DFT results

Within SevenNet-0 (machine-learned potential), tetragonal KBa₄Sb₃O (space group I4/mcm) is found to have a unit-cell volume (Z = 4) of 1343 Å³ and a volume per atom of 37.31 Å³.